C24H12B2N4S4 (space group P-1, No. 2), 1.5 GPa | r2SCAN+D3(BJ) | maximum first-shell bond length around carbon 1.431 Å | volumetric strain -9.270 %